First-principles data

We ran r2SCAN on Ru5TiSi4 (P4/mmm) and found that its magnetic moment is 0.00 μB/formula unit.
We ran r2SCAN on ZrPbO4 (Pc) and found that its magnetic moment is 0.00 μB/formula unit.
When Al6FeMnSc8 (I4/mmm) is calculated with PBEsol (remark: another spin order may be lower), the magnetic moment is 0.57 μB/formula unit.
When Sn6MgLi10F36 (P312) is calculated with r²SCAN+rVV10, the magnetic moment is 0.00 μB/formula unit.
When Ni3I2O12 (P2) is calculated with r2SCAN, the magnetic moment is 0.00 μB/formula unit.
When Rb5Te2Br (Imm2) is calculated with r²SCAN+rVV10, the magnetic moment is 0.00 μB/formula unit.
When ZrMo3S5Te3 (P3m1) is calculated with rMGGAC (remark: another spin order may be lower), the magnetic moment is 0.81 μB/formula unit.
We ran PBEsol on Sr2PVO6 (P4/mmm) (remark: another spin order may be lower) and found that its magnetic moment is 1.39 μB/formula unit.
We ran r2SCAN on GdF3 (gadolinium fluoride) (Fm-3m) (remark: the magnetic order is undecided) and found that its magnetic moment is 7.0 μB/formula unit.
We ran r²SCAN+U on Fe4SrBa5O12 (Cmmm) and found that its magnetic moment is 0.00 μB/formula unit.
We ran r2SCAN on AlIr3Y3 (Cmcm) and found that its magnetic moment is 0.00 μB/formula unit.
When In4Bi2S9 (P21/m) is calculated with r²SCAN+rVV10, the magnetic moment is 0.00 μB/formula unit.
We ran r²SCAN+rVV10 on CdBi2Te4 (R-3m) and found that its magnetic moment is 0.00 μB/formula unit.
When K2SeS2 (Cmc21) is calculated with r2SCAN, the magnetic moment is 0.00 μB/formula unit.
When NaOsO3 (Pnma) is calculated with LAK (remark: in its own antiferromagnetic order), the magnetic moment is 0.00 μB/formula unit.
When In6CdCs (R-3m) is calculated with r2SCAN, the magnetic moment is 0.00 μB/formula unit.